Calculated properties

According to r2SCAN + SOC, holes in Mg2Si (Fm-3m) (remark: The undoped crystal's own electrons and holes change the coefficient by 10 μV/K or more up to 10¹⁹ per cm³ at 600 K and up to 10¹⁹ at 900 K, and the second set's often at heavier doping and lower temperature too. Those values, of which some even have their sign reversed, hang on the gap, and on giving electrons and holes the same relaxation time. r2SCAN usually makes a gap too narrow. HSE06 gives these bands a gap of 0.55 eV) has a thermopower at 900 K for a doping level of 1e+18 cm⁻³ of -2 μV/K, a thermopower at 900 K for a doping level of 1e+19 cm⁻³ of 169 μV/K, a thermopower at 900 K for a doping level of 1e+20 cm⁻³ of 295 μV/K and a thermopower at 900 K for a doping level of 1e+21 cm⁻³ of 127 μV/K.